DFT results

| crystal | symmetry | functional | remark | energy per atom referenced to the Pnma structure [meV per atom] |
|---|---|---|---|---|
| ZrGe | F-43m, #216 | vdW-DF3-opt1 | doubtful: it includes the strain energy of another functional's geometry | 1106 |